Simulation summary

compound	symmetry	functional	result
TiTaGe2Si2	F222	PBEsol	cell volume 357.1 Å³; number of atoms in the cell 24
Pb<sub>2</sub>CdS<sub>2</sub>Se	Cm, #8	PBEsol	unit cell volume 307.5 Å³; number of formula units Z 2
Ba<sub>2</sub>LaP<sub>2</sub>	P-3m1, #164	PBE	unit-cell volume (5 atoms) 199.5 Å³
Y<sub>3</sub>NbO<sub>7</sub>	Cmmm, #65	SevenNet-0 (machine-learned potential)	volume of the conventional unit cell 306.1 Å³; number of formula units Z 2